Sr4AuAg3 (space group Pmm2, #25) | vdW-DF2 | density of states within about 0.2 eV of the Fermi level 0.625 states/eV per atom
K3Zn2FeF9 (space group C2/m, #12) | r2SCAN+U | energy of formation -2.83 eV/atom
MoCo3(11-20) (space group P-6m2, #187) | r2SCAN meta-GGA | work function 4.15 eV
amorphous Al58La33Si9 oxide | a learned potential | density 4.197 g/cm³ | number density 72.505 atoms/nm³ | mean coordination of the cations 5.164
ScZrGa4 (space group Imm2, #44) | DFT (PBEsol) | density of states within about 0.4 eV of the Fermi level 0.407 states/eV per atom
NbReS3Se (space group P3m1, #156) | r2SCAN+D3(BJ) | lowest optical phonon at the zone centre (negative if imaginary) 28.91 cm⁻¹
Ni(VO)2(PO4)2·4H2O (space group I4/m, #87) | r2SCAN+U and HSE06 | electronic permittivity 2.82 | ionic permittivity 2.98 | refractive index 1.68 | birefringence 0.004 | reflectance below the gap 0.064 | electronic polarisability 23.3 Å³ per formula unit
FeOsO4 (space group P-42_1m, #113) | r2SCAN+U | shear modulus 96 GPa | Young's modulus 252 GPa
Ti3SSe3Te2 (space group P3m1, #156), in the unit cell of Hf3SSe3Te2 | N12-SX | calculated band gap 0.00 eV
Rh2AuIn (space group P4/mmm, #123) | r2SCAN meta-GGA | electrons per atom (filled shells, Rh 4d) 8.5 | band centre from the Fermi level (filled shells, Rh 4d) -2.04 eV | electrons per atom (filled shells, Au 5d) 9.6 | band centre from the Fermi level (filled shells, Au 5d) -4.52 eV | electrons per atom (filled shells, In 5s) 1.1 | band centre from the Fermi level (filled shells, In 5s) -6.45 eV
NiSb2 (space group Pnnm) | r2SCAN meta-GGA | density 7.90 g/cm³ | energy above competing phases -23 meV/atom | cohesive energy 3.42 eV/atom | states at Fermi level 0.42 per eV per atom; vs measured: density = 7.979 g/cm³ (marcasite, 298 K)
Sn2O3(20-1) (space group C2/m, #12), terminated by Sn over O | r2SCAN+rVV10 | outer atoms move out from slab middle (Sn) -0.02 Å
Tl3U2NpS6 (space group C2/m) | r2SCAN+rVV10 | energy above hull 50 meV/atom | cohesive energy 4.92 eV/atom | density 7.79 g/cm³ | formation energy with spin-orbit coupling -1.314 eV/atom
Fe2PtNi5 (space group Cmmm, #65), biaxial ε∥ = +1.5%, (001) plane | WC | net moment 1.20 μB/atom
KSb (space group P2_1/c, #14), germanium-for-antimony substitution, atomic position 4e: 0.32, 0.6, 0.29 | r2SCAN+rVV10 with HSE06 band edges | zero phonon line (hole capture at charge -1) 0.80 eV | relaxation energy (hole capture at charge -1) 0.15 eV | mean phonon energy (hole capture at charge -1) 14 meV | lower bound on the Huang Rhys factor (hole capture at charge -1) 11.2 | classical barrier to nonradiative capture (hole capture at charge -1) 0.70 eV | emission peak if radiative (hole capture at charge -1) 0.65 eV
bcc Hf | r2SCAN meta-GGA | plasma frequency 6.34 eV | rms Fermi velocity 4.35 ×10⁵ m/s | resistivity times mean free path 5.57 ×10⁻¹⁶ Ω m²